When YAsS4 (P-1) is calculated with HSE06+D3, the unit cell volume (12 atoms) is 303.2 Å³. We ran GGA-PBE on KO₆Pd₃ (C222₁) and found that its unit-cell volume (40 atoms) is 791.6 Å³ and its volume per atom is 19.79 Å³. When Cs3VO2S2 (Imm2) is calculated with MACE-MPA-0 (machine-learned potential), the volume of the unit cell (16 atoms) is 528.1 Å³. When C14 Laves phase Mn₂Th is calculated with MACE-MPA-0 (machine-learned potential), the conventional cell volume (12 atoms) is 207.0 Å³. We ran CHGNet 0.3.0 (machine-learned potential) on Ruddlesden–Popper KLaO₄Ti and found that its volume of the conventional unit cell (Z = 2) is 204.0 Å³. We ran r2SCANh on Cu₂MoO₄ (I4₁/amd) and found that its unit cell volume (Z = 4) is 409.6 Å³. When Ga₃NP₂ (Cmc2₁) is calculated with GGA-PBEsol, the cell volume V is 400.2 Å³ and the number of formula units Z is 4. When Ba₃HfO₉Ti₂ (Cmm2) is calculated with SevenNet-0+D3(BJ) (machine-learned potential), the conventional cell volume is 409.1 Å³ and the number of formula units Z is 2. We ran r2SCAN+rVV10 on O₁₂Os₃TaTl₄ (C2) and found that its unit cell volume is 566.8 Å³, its number of atoms in the cell is 40 and its volume per atom is 14.17 Å³. We ran r²SCAN on AlCo₆Mn₅ (Cmmm) and found that its unit cell volume is 273.8 Å³ and its number of formula units Z is 2. We ran r2SCAN+rVV10 on tin ditelluride (P6₃mc) and found that its unit cell volume (Z = 2) is 191.1 Å³. We ran r²SCAN on AlF₉Sc₂ (P3̄m1) and found that its unit-cell volume is 175.8 Å³ and its number of atoms in the cell is 12. When CuGaSeTe (P3̄m1) is calculated with LDA, the cell volume is 192.6 Å³ and the number of formula units Z is 2. We ran r²SCAN on Ga₃PdSr (Cmcm) and found that its volume of the conventional unit cell is 402.6 Å³ and its number of atoms in the cell is 20. When BiNbO₆Sr₂ (P4/mmm) is calculated with GGA-PBE, the volume of the conventional unit cell is 158.3 Å³ and the number of formula units Z is 1. We ran optB88-vdW on silver(III) oxide (Fdd2) (remark: doubtful: it relaxed to a cell whose proportions differ from the given one's by over 8%) and found that its cell volume V (40 atoms) is 510.9 Å³. When AgY₃Zn₂ (P3̄m1) is calculated with PET-OMAD-S (machine-learned potential), the unit cell volume is 133.5 Å³ and the number of formula units Z is 1. We ran LDA on KSe₂Y (R3m) and found that its unit cell volume (hexagonal axes) is 328.0 Å³ and its number of atoms in the cell is 12. We ran GGA-PBEsol on TaHf2C2Si (P3m1) and found that its unit cell volume is 163.5 Å³ and its number of formula units Z is 2. We ran r²SCAN on Ta2W5 (R-3m) and found that its volume of the conventional unit cell (hexagonal axes, Z = 3) is 344.4 Å³. We ran r²SCAN on CoGaNb₆ (Pm3̄) and found that its cell volume (Z = 1) is 133.4 Å³. We ran PBE+U on Ni₆O₇Rb₂ (Pnnm) and found that its unit cell volume is 389.4 Å³ and its number of atoms in the cell is 30. We ran PET-OMAD-S (machine-learned potential) on Hf6InGaN (P3m1) and found that its unit cell volume is 165.6 Å³ and its number of formula units Z is 1. When Mg₂O₈Ti₃ (C2/m) is calculated with GGA-PBEsol, the cell volume V is 280.2 Å³, the number of atoms in the cell is 26 and the volume per atom is 10.78 Å³.